r2SCAN and r2SCAN+rVV10 predicts that NH6InP2O6 [P6_3mc] has a largest electronic linear electro-optic coefficient r^el of 0.16 pm/V.